r²SCAN run on calcium manganese chromium oxide (Ca2MnCrO6) in P2_1/c, no. 14 finished: magnetic moment = 1.0 μB per formula unit
optB86b-vdW run on cubic CoSe2 in Pa-3 finished: magnetic moment = 0.11 μB per formula unit
HSE06 run on MnRhZn2 in P4/mmm (remark: another spin order may be lower) finished: magnetic moment = 4.40 μB per formula unit
r2SCAN+U run on Fe11Ti(PO4)8 in P1 finished: magnetic moment = 2.00 μB per formula unit
r²SCAN run on BaCu4O5 in Pmma finished: magnetic moment = 0.00 μB per formula unit
r²SCAN run on Ba3Ge4 in C2/m finished: magnetic moment = 0.00 μB per formula unit
r²SCAN run on intermetallic CePdIn4 in Cmcm, no. 63 (remark: other calculations of this phase find no net moment) finished: magnetic moment = 1.17 μB per formula unit
r2SCAN+U run on GeV2MoO10 in P4/n, no. 85 finished: magnetic moment = 0.00 μB per formula unit
r2SCAN+rVV10 run on lanthanum lead telluride (La2PbTe) in R-3m, no. 166 finished: magnetic moment = 0.00 μB per formula unit
r2SCAN+rVV10 run on Hg2Ta3Se6 in P3m1 (remark: the magnetic order is undecided) finished: magnetic moment = 2.25 μB per formula unit
HSEsol run on Ba4ZrSn2RuO12 in R-3m (remark: another spin order may be lower) finished: magnetic moment = 2.0 μB per formula unit
PBE+U run on barium cobalt iridium oxide (Ba3CoIrO6) in C2/c, no. 15 (remark: another spin order may be lower) finished: magnetic moment = 2.00 μB per formula unit
r²SCAN run on intermetallic Ni3PdPt2 in P4/mmm, no. 123 finished: magnetic moment = 3.73 μB per formula unit
r2SCAN+U run on V2Mn3Ca2Ba7O20 in R-3m, no. 166 finished: magnetic moment = 0.00 μB per formula unit
r²SCAN run on lanthanum rhenium germanide (LaRe4Ge2) in I4_1/amd, no. 141 finished: magnetic moment = 0.00 μB per formula unit
GGA-PBE run on titanium tungsten phosphide (TiWP2) in Imm2, no. 44 finished: magnetic moment = 0.00 μB per formula unit
WC run on CoCuAl in Imma (remark: another spin order may be lower) finished: magnetic moment = 0.88 μB per formula unit
r²SCAN run on intermetallic Pd3Ga in I4/mmm, no. 139 finished: magnetic moment = 0.00 μB per formula unit
r2SCAN+D4 run on AuOF in P2_12_12_1, no. 19 finished: magnetic moment = 0.00 μB per formula unit
LDA run on hafnium tungsten vanadium selenide (Hf2WV2Se10) in P-3m1, no. 164 (remark: another spin order may be lower) finished: magnetic moment = 1.35 μB per formula unit
r²SCAN run on manganese iron arsenide (MnFeAs) in Pnma, no. 62 finished: magnetic moment = 1.9 μB per formula unit
r²SCAN run on Ti3SnO8 in P2 finished: magnetic moment = 0.00 μB per formula unit
rev-vdW-DF2 run on scandium aluminum selenide (ScAlSe3) in R3m, no. 160 finished: magnetic moment = 0.00 μB per formula unit
HSE06 run on ErVO4 in I41/amd (remark: other calculations of this phase find no net moment) finished: magnetic moment = 3.0 μB per formula unit